Computed values

Within r²SCAN with HSE06 band edges, an Al-on-Zr substitution in KCuZrS3 (Cmcm) (at the allowed chemical potentials that minimize its formation energy) is found to have a formation energy E_f of the defect with charge 0 for a Fermi level at the top of the valence band of 1.58 eV and a formation energy E_f of the defect with charge -1 for a Fermi level at the top of the valence band of 1.59 eV. A Zr-on-Ac substitution in AcBi3S6 (P21/m) (at the allowed chemical potentials that minimize its formation energy) was studied in r²SCAN+rVV10 with HSE06 band edges, where its formation energy E_f of the defect with charge +2 for a Fermi level at the top of the valence band equals 0.22 eV, its formation energy E_f of the defect with charge +1 for a Fermi level at the top of the valence band equals 0.14 eV and its formation energy E_f of the defect with charge 0 for a Fermi level at the top of the valence band equals 2.17 eV.